DFT results

With r2SCAN+rVV10 shifted to the HSE06 gap, we obtain for monoclinic AlIn2LaS6 [C2/c, #15] a refractive index at 589 nm (at 6° from a) of 2.48, a refractive index at 589 nm (along b) of 2.50 and a refractive index at 589 nm (nearly perpendicular to the ab plane) of 2.54.
Calculations on orthorhombic Cs2O2 [Immm, #71] with r2SCAN+rVV10 yield a rms displacement along one axis at 298 K (Cs) of 0.151 Å and a rms displacement along one axis at 298 K (O) of 0.159 Å.
Calculations on Nb2Ir2SnGe [Pm] with DFT (r2SCAN) yield an energy above hull of 16 meV/atom, a cohesive energy of 6.38 eV/atom, a density of 11.16 g/cm³ and a formation energy with spin-orbit coupling of -0.669 eV/atom.
With DFT (r2SCAN), we obtain for tetragonal Pt4Pd5Sc4 [I4/m, #87] an interband ε2 (0.5 eV) of 64, an interband ε2 (0.75 eV) of 35, an interband ε2 (1 eV) of 23, an interband ε2 (1.25 eV) of 27, an interband ε2 (1.5 eV) of 28 and an interband ε2 (2 eV) of 22.
Calculations on Li6Ac2O5(O2) [P-1] with DFT (r2SCAN) yield a mean Bader charge (Li) of 0.88 e, a mean Bader charge (Ac) of 2.21 e and a mean Bader charge (O) of -1.38 e.
With hybrid DFT (HSE06), we obtain for potassium substituting for zirconium in orthorhombic ZrO2 [Pca21, #29] a transition level above valence band (0/-1) of 1.08 eV, a transition level below conduction band (0/-1) of 4.43 eV, a transition level above valence band (-1/-3) of 1.71 eV and a transition level below conduction band (-1/-3) of 3.80 eV.
Calculations on orthorhombic In2MnTeO8 [Cmmm, #65] with r2SCAN+SOC yield a magnetic anisotropy constant of 0.16 MJ/m³ and a magnetic anisotropy energy of 0.14 meV per magnetic atom.
Calculations on tetragonal ordered Ga0.8Al0.2 [P4/mmm, #123] with DFT (r2SCAN) yield a permittivity at 633 nm (ε1) of -38 and a permittivity at 633 nm (ε2) of 20.
With r2SCAN+rVV10, we obtain for cubic SrZrO3 (100) deposited on tetragonal Sr2ZnN2 (001) a work of separation of 1.42 J/m², a shortest distance across of 2.31 Å and an interface dipole of 2.56 eV.
With DFT (r2SCAN), we obtain for a neutral tin-on-silicon antisite (site 1 of 3) in monoclinic ordered Sn0.4375Ge0.375Si0.1875 [Pm, #6] (32-atom cell, chemical potentials of the pure elements) a formation energy of -0.1 eV.
With hybrid DFT (HSE06), we obtain for monoclinic SnMn5Cl12 [C2/m, #12] a sizes of the largest moments within atomic spheres (Mn) of 4.53 μB.
With r2SCAN+U, we obtain for cubic WFe3O6 [Ia-3, #206] a magnetic moment of 0.0 μB per atom.